Computed values

Crystal	Space group	Method	Remark	Result
iron monoboride (FeB)	Cmcm	HSE06	doubtful	cell volume V 68.31 Å³; number of formula units Z 4
HfTaCN	P3m1	PET-MAD-S 1.6 (machine-learned potential)	-	cell volume (4 atoms) 45.38 Å³
Li2PbGeCl6	R3	HISS	-	unit cell volume (hexagonal axes) 752.7 Å³; number of atoms in the cell 30; volume per atom 25.09 Å³
LiTlInNbTe4	I222	PET-OMat-S (machine-learned potential)	-	unit-cell volume 530.3 Å³; number of formula units Z 2
Gd3ZrO	Pm-3m	r²SCAN	-	unit-cell volume (Z = 1) 118.1 Å³
Al2InGaN4	Pm	PET-MAD-S 1.6 (machine-learned potential)	-	unit cell volume 94.60 Å³; number of atoms in the cell 8; volume per atom 11.83 Å³
HfSiC2	Pmn21	r²SCAN	-	conventional cell volume (Z = 2) 91.70 Å³
V2IrRh5	Amm2	r²SCAN	-	volume of the conventional unit cell 215.6 Å³; number of formula units Z 2
cubic Ti3Sb	-	PBEsol	-	cell volume V (Z = 2) 136.7 Å³
K2Pt3Te4	Fmmm	PBEsol	-	cell volume 1056 Å³; number of formula units Z 4; volume per atom 29.32 Å³
SnPt3Se8	C2/m	rev-vdW-DF2	doubtful: it relaxed to a cell whose proportions differ from the given one's by over 8%	unit cell volume (24 atoms) 526.8 Å³
Er2CoGe2	C2/m	r²SCAN	-	volume of the unit cell (20 atoms) 381.2 Å³
SrAg2Si2	I4/mmm	WC	-	cell volume (Z = 2) 198.4 Å³
Pb2BeF6	C2	PBE	-	volume of the unit cell (18 atoms) 284.2 Å³
SrAl2TiO6	P4/mmm	SevenNet-l3i5 (machine-learned potential)	-	unit-cell volume 99.99 Å³; number of atoms in the cell 10
Bi2PS	R-3m	PBEsol	-	cell volume V (hexagonal axes) 291.0 Å³; number of atoms in the cell 12; volume per atom 24.25 Å³
Ca6Se3TeS2	C2/m	r²SCAN	-	unit cell volume 627.6 Å³; number of atoms in the cell 24; volume per atom 26.15 Å³
Bi4Se3	R-3m	SevenNet-0 (machine-learned potential)	doubtful: it relaxed to a cell whose proportions differ from the given one's by over 8%	unit cell volume (hexagonal axes, Z = 3) 680.9 Å³
MgGeI4	P21/m	r2SCAN+rVV10	-	unit-cell volume 419.4 Å³; number of atoms in the cell 12; volume per atom 34.95 Å³
TlInAs2P4Se12	P1	r²SCAN	-	cell volume (20 atoms) 558.3 Å³; volume per atom 27.91 Å³
Mg3Rh2Pd2Pb	P4/mmm	r²SCAN	-	unit cell volume 129.3 Å³; number of formula units Z 1
Bi2HgF8	C2/m	r²SCAN	-	unit cell volume (Z = 2) 302.5 Å³
Y4Mg3Sn	R-3m	r²SCAN	-	cell volume (hexagonal axes, Z = 3) 646.1 Å³; volume per atom 26.92 Å³
Y2Cr2Co15	R-3m	r²SCAN	-	cell volume (hexagonal axes) 723.3 Å³; number of formula units Z 3
C	Fd-3m	PBE+D3(BJ)	-	volume of the conventional unit cell 45.39 Å³; number of atoms in the cell 8
HZO (HfZrO4)	Pc	PET-OMat-S (machine-learned potential)	-	unit cell volume (12 atoms) 137.0 Å³
half-Heusler HfIrBi	-	PBEsol	-	cell volume V (Z = 4) 260.3 Å³
Hg2Cd2O3S	P4/mmm	PBEsol	-	unit-cell volume 123.7 Å³; number of formula units Z 1
NH4La(SO4)2	P21/m	r²SCAN	-	volume of the unit cell (32 atoms) 355.8 Å³; volume per atom 11.12 Å³
Cs2Sc5Cu6Sn6	P3m1	r2SCAN+rVV10	-	cell volume V (19 atoms) 475.2 Å³
TaReS3Te	P3m1	rVV10	-	cell volume 127.6 Å³; number of formula units Z 1
TiMoTe4	Pm	r2SCAN+D4	-	volume of the unit cell (Z = 1) 160.6 Å³